Compound & Space group & System & Functional & Calculated band gap [eV] \\
\hline
ScInAlN$_{3}$ & #156 & -2.25% [1$\bar{1}$00] uniaxial strain & HSE12 & 3.18 \\